Computed values

L12 Ni3Si(110) with a cubic Sr3SnO(110) overlayer; r2SCAN+rVV10; shortest distance across 2.69 Å